First-principles data

DFT (PBEsol) gives Sr2CoCu in R3m a unit-cell volume (hexagonal axes, Z = 3) of 338.4 Å³.

rVV10 gives PbCdBr2I2 in C2/m a unit cell volume (Z = 2) of 433.7 Å³.

DFT (PBEsol) gives rhombohedral NaFePb<sub>2</sub>O<sub>6</sub> in R3 (remark: doubtful) a unit cell volume (hexagonal axes, Z = 3) of 375.7 Å³.

PET-OMAD-S (machine-learned potential) predicts that tetragonal Hg<sub>5</sub>S<sub>4</sub>Se in I-4m2 has a cell volume of 519.9 Å³ and a number of atoms in the cell of 20.

r2SCAN meta-GGA predicts that orthorhombic TiTc<sub>4</sub>Al in Cmmm has a unit cell volume of 171.1 Å³, a number of atoms in the cell of 12 and a volume per atom of 14.26 Å³.

r2SCAN meta-GGA gives CsBaSr2Ge4 in Pmmn a volume of the conventional unit cell of 518.6 Å³, a number of formula units Z of 2 and a volume per atom of 32.41 Å³.

HISS+SOC gives Ta4Os in I4/m a cell volume (10 atoms) of 170.6 Å³.

r2SCAN meta-GGA gives Cu₂MgSiTe₄ in I-42m a unit cell volume of 444.6 Å³ and a number of atoms in the cell of 16.

r2SCAN+rVV10 gives KSnSb in P63mc a conventional cell volume (6 atoms) of 215.6 Å³.

r2SCAN meta-GGA predicts that tetragonal Sr<sub>2</sub>TlBi<sub>5</sub> in I4/mmm has a unit cell volume (16 atoms) of 516.0 Å³.

Stillinger-Weber (force field) predicts that trigonal Cd<sub>2</sub>ZnSeTe<sub>2</sub> in P3m1 has a cell volume of 179.8 Å³ and a number of atoms in the cell of 6.

r2SCAN+rVV10 predicts that hexagonal RuSb in P6<sub>3</sub>/mmc has a unit-cell volume of 75.24 Å³ and a number of formula units Z of 2.